Calculated properties

When Lu12Ni5Zn2 in Imm2 is calculated with r2SCAN meta-GGA (remark: the magnetic order is undecided), the magnetic moment is 1.02 μB/formula unit.